DFT results

Zr2InN MAX phase | r2SCAN meta-GGA | Zr 4d contribution to N(EF) in states per eV per Zr atom: 0.65 | In 5s contribution to N(EF) in states per eV per In atom: 0.012 | In 5p contribution to N(EF) in states per eV per In atom: 0.17 | N 2p contribution to N(EF) in states per eV per N atom: 0.055
Y3CSe (space group C2/c) | r2SCAN meta-GGA | Y 4d contribution to N(EF) in states per eV per Y atom: 0.58 | C 2p contribution to N(EF) in states per eV per C atom: 0.067 | Se 4p contribution to N(EF) in states per eV per Se atom: 0.043
SrAuIn4 (space group Cmcm) | r2SCAN meta-GGA | Sr 4d contribution to N(EF) in states per eV per Sr atom: 0.26 | Au 5d contribution to N(EF) in states per eV per Au atom: 0.058 | In 5s contribution to N(EF) in states per eV per In atom: 0.078 | In 5p contribution to N(EF) in states per eV per In atom: 0.22
NiTeSe2 (space group R-3m) | r2SCAN meta-GGA | Ni 3d contribution to N(EF) in states per eV per Ni atom: 0.40 | Te 5s contribution to N(EF) in states per eV per Te atom: 0.026 | Te 5p contribution to N(EF) in states per eV per Te atom: 0.90 | Se 4p contribution to N(EF) in states per eV per Se atom: 0.34
Ca3Zr2NbN6 (space group C2/m) | r2SCAN meta-GGA | Ca 3d contribution to N(EF) in states per eV per Ca atom: 0.15 | Zr 4d contribution to N(EF) in states per eV per Zr atom: 0.27 | Nb 4d contribution to N(EF) in states per eV per Nb atom: 0.55 | N 2p contribution to N(EF) in states per eV per N atom: 0.067
ordered ZrSb0.25As0.25P0.5 (space group P-6m2) | r2SCAN meta-GGA | Zr 4d contribution to N(EF) in states per eV per Zr atom: 0.44 | Sb 5s contribution to N(EF) in states per eV per Sb atom: 0.007 | Sb 5p contribution to N(EF) in states per eV per Sb atom: 0.048 | As 4s contribution to N(EF) in states per eV per As atom: 0.004 | As 4p contribution to N(EF) in states per eV per As atom: 0.034 | P 3p contribution to N(EF) in states per eV per P atom: 0.026
Tb6CoTe2 (space group Pmc2_1) | r²SCAN+rVV10 | Tb 5d contribution to N(EF) in states per eV per Tb atom: 0.80 | Co 3d contribution to N(EF) in states per eV per Co atom: 0.45 | Te 5s contribution to N(EF) in states per eV per Te atom: 0.007 | Te 5p contribution to N(EF) in states per eV per Te atom: 0.052
La2Cu3SnGe4 (space group P-4m2) | r2SCAN meta-GGA | Ge 4p contribution to N(EF) in states per eV per Ge atom: 0.23
ScZn11 (space group I41/amd) | r2SCAN meta-GGA | Sc 3d contribution to N(EF) in states per eV per Sc atom: 0.86 | Zn 3d contribution to N(EF) in states per eV per Zn atom: 0.005
CaRhAs (space group P213) | r2SCAN meta-GGA | Ca 3d contribution to N(EF) in states per eV per Ca atom: 0.14 | Rh 4d contribution to N(EF) in states per eV per Rh atom: 0.26 | As 4s contribution to N(EF) in states per eV per As atom: 0.012 | As 4p contribution to N(EF) in states per eV per As atom: 0.21
Li2Cu2HfTe4 (space group C2/m) | r²SCAN+rVV10 | Cu 3d contribution to N(EF) in states per eV per Cu atom: 0.058 | Hf 5d contribution to N(EF) in states per eV per Hf atom: 0.33 | Te 5s contribution to N(EF) in states per eV per Te atom: 0.001 | Te 5p contribution to N(EF) in states per eV per Te atom: 0.11
BiCoRhO6 (space group P312) | r²SCAN+U | Bi 6s contribution to N(EF) in states per eV per Bi atom: 0.13 | Bi 6p contribution to N(EF) in states per eV per Bi atom: 0.040 | Co 3d contribution to N(EF) in states per eV per Co atom: 0.25 | Rh 4d contribution to N(EF) in states per eV per Rh atom: 1.11 | O 2p contribution to N(EF) in states per eV per O atom: 0.27
Ca3Rh2Ga4 (space group C2/m) | r2SCAN meta-GGA | Ca 3d contribution to N(EF) in states per eV per Ca atom: 0.30 | Rh 4d contribution to N(EF) in states per eV per Rh atom: 0.47 | Ga 4s contribution to N(EF) in states per eV per Ga atom: 0.051 | Ga 4p contribution to N(EF) in states per eV per Ga atom: 0.49
Y3Pd (space group Cmcm) | r2SCAN meta-GGA | Y 4d contribution to N(EF) in states per eV per Y atom: 0.93 | Pd 4d contribution to N(EF) in states per eV per Pd atom: 0.098
CsCl-type LaCd (space group Pm-3m) | r2SCAN meta-GGA | La 5d contribution to N(EF) in states per eV per La atom: 1.42 | La 4f contribution to N(EF) in states per eV per La atom: 0.13 | Cd 4d contribution to N(EF) in states per eV per Cd atom: 0.015
Cr2Zn2Al7 (space group C2/m) | r2SCAN meta-GGA | Cr 3d contribution to N(EF) in states per eV per Cr atom: 0.96 | Zn 3d contribution to N(EF) in states per eV per Zn atom: 0.016 | Al 3p contribution to N(EF) in states per eV per Al atom: 0.20